r²SCAN+U+rVV10 predicts that O1-NiO2 in P-3m1 has an a-axis lattice thermal conductivity κ_lat at 300 K (r2SCAN+U, phonon BTE) of 416.44 W/m-K, a b-axis lattice thermal conductivity κ_l at T = 300 K from Boltzmann transport theory at the r²SCAN+U level of 416.44 W/m-K, a r²SCAN+U Boltzmann transport lattice thermal conductivity κ_lat along [001] at 300 K of 5.38 W/m-K, a Γ_4ph/Γ_total of heat-carrying phonons at 300 K (r2SCAN+U, BTE) of 2.7 %, a mean free path at which the normalized cumulative κ_ph reaches 0.5 at 300 K in r²SCAN+U BTE calculations of 199.5 nm and an average lattice thermal conductivity of the isotopically pure crystal at 300 K (BTE, r2SCAN+U) of 340.46 W/m-K.
r²SCAN+U predicts that WAlO4 in C2/m has an a-axis lattice thermal conductivity κ_lat at 300 K (r2SCAN+U, phonon BTE) of 25.28 W/m-K, a b-axis lattice thermal conductivity κ_l at T = 300 K from Boltzmann transport theory at the r²SCAN+U level of 44.26 W/m-K, a r²SCAN+U Boltzmann transport lattice thermal conductivity κ_lat along [001] at 300 K of 26.72 W/m-K, a largest principal value of the r2SCAN+U BTE lattice thermal conductivity tensor at 300 K of 44.26 W/m-K, a mean free path at which the normalized cumulative κ_ph reaches 0.5 at 300 K in r²SCAN+U BTE calculations of 70.9 nm and an average lattice thermal conductivity of the isotopically pure crystal at 300 K (BTE, r2SCAN+U) of 32.60 W/m-K.